Calculated properties

With Meep, on r2SCAN with the gap of HSE06, we obtain for ferroelectric LiTaO3 in R3c a wire-grid polarisation extinction ratio for 193 nm light of 36.9 dB and a wire-grid transmission for the passed polarisation at 193 nm of 18 %.